Calculated properties

1. Sr2ZnGe2O7 (P-421m): an independent-particle absorption spectrum (r²SCAN, shifted to HSE06's gap) calculated height of the onset of absorption above the band gap 0.05 eV, birefringence at 589 nm 0.036, refractive index at 589 nm 1.73
2. Ga8Ge2As8H9Cl8F (P3m1, No. 156): an independent-particle absorption spectrum (r²SCAN, shifted to HSE06's gap) calculated height of the onset of absorption above the band gap 0.04 eV, birefringence at 589 nm 0.742, refractive index at 589 nm 2.59
3. GaCdSbTe (Pmn21, No. 31), gap: HSE06, wavelength: 589, thickness: 500: an independent-particle absorption spectrum (r²SCAN, shifted to HSE06's gap) calculated height of the onset of absorption above the band gap 0.14 eV, refractive index at 589 nm 3.92, birefringence at 589 nm 0.107
4. Hg3ZnS4 (P-43m), gap: HSE06, wavelength: 589, thickness: 500: an independent-particle absorption spectrum (r²SCAN+rVV10, shifted to HSE06's gap) calculated height of the onset of absorption above the band gap 0.01 eV, refractive index at 589 nm 2.80, birefringence at 589 nm 0.000